First-principles data

The Hf-N pair (Hf(Si)–N(O)) in α-quartz silicon(IV) oxide was studied in r2SCAN meta-GGA, where its binding energy of the complex (energy released on pairing) for (Hf(Si)-N(O)) (q = +1) formed from Hf(Si) (q = 0) + N(O) (q = +1) equals 0.11 eV, its binding energy of the complex (energy released on pairing) for (Hf(Si)-N(O)) (q = 0) formed from Hf(Si) (q = 0) + N(O) (q = 0) equals -0.24 eV and its binding energy of the complex (energy released on pairing) for (Hf(Si)-N(O)) (q = -1) formed from Hf(Si) (q = 0) + N(O) (q = -1) equals -0.19 eV.
Within r2SCAN meta-GGA, the B-O pair (B(Si)–O(N)) in beta-trisilicon tetranitride (remark: the host may rearrange around O_N(-1)) is found to have a binding energy of the complex (energy released on pairing) for (B(Si)-O(N)) (q = -2) formed from B(Si) (q = -1) + O(N) (q = -1) of -0.39 eV.
La on Ca's site next to a vacancy of F in CaF2 (Fm-3m) was studied in HSE06 hybrid DFT, where its binding energy of the complex (energy released on pairing) for (La(Ca)-Va(F)) (q = +1) formed from La(Ca) (q = +1) + Va(F) (q = 0) equals 0.11 eV, its binding energy of the complex (energy released on pairing) for (La(Ca)-Va(F)) (q = 0) formed from La(Ca) (q = +1) + Va(F) (q = -1) equals 0.96 eV and its binding energy of the complex (energy released on pairing) for (La(Ca)-Va(F)) (q = -1) formed from La(Ca) (q = 0) + Va(F) (q = -1) equals 0.65 eV.
Within HSE06 hybrid DFT, the Al-As pair (Al(Ge)–As(Ge)) in rutile germanium(IV) oxide is found to have a binding energy of the complex (energy released on pairing) for Fermi energy at the valence band edge of 0.21 eV, a binding energy of the complex (energy released on pairing) for Fermi energy at mid-gap of 0.45 eV, a binding energy of the complex (energy released on pairing) for Fermi energy at the conduction band edge of 0.20 eV and a binding energy of the complex (energy released on pairing) for neutral defects of 3.95 eV.
The N-H pair (N(O)–H(i)) in monoclinic gallium sesquioxide was studied in PBE0 (remark: N_O–H_i(+5) may not be converged), where its binding energy of the complex (energy released on pairing) for (N(O)-H(i)) (q = +5) formed from N(O) (q = +4) + H(i) (q = +1) equals -1.10 eV.
The Ca-H pair (Ca(Y)–H(i)) in cubic yttrium sesquioxide was studied in HSE06 hybrid DFT, where its binding energy of the complex (energy released on pairing) for Fermi energy at mid-gap equals 0.47 eV, its binding energy of the complex (energy released on pairing) for Fermi energy at the conduction band edge equals -0.29 eV and its binding energy of the complex (energy released on pairing) for neutral defects equals 5.05 eV.
Within HSE06 hybrid DFT, Be on Ga's site next to Si on As's site in zinc-blende GaAs (F-43m) is found to have a binding energy of the complex (energy released on pairing) for Fermi energy at the valence band edge of -0.07 eV, a binding energy of the complex (energy released on pairing) for Fermi energy at mid-gap of -0.58 eV, a binding energy of the complex (energy released on pairing) for Fermi energy at the conduction band edge of -0.58 eV and a binding energy of the complex (energy released on pairing) for neutral defects of -0.07 eV.
Within HSE06 hybrid DFT, the Au-Ge pair (Au(Si)–Ge(Si)) in c-elemental silicon is found to have a binding energy of the complex (energy released on pairing) for Fermi energy at the valence band edge of 0.04 eV, a binding energy of the complex (energy released on pairing) for Fermi energy at mid-gap of -0.02 eV, a binding energy of the complex (energy released on pairing) for Fermi energy at the conduction band edge of -0.06 eV and a binding energy of the complex (energy released on pairing) for neutral defects of -0.02 eV.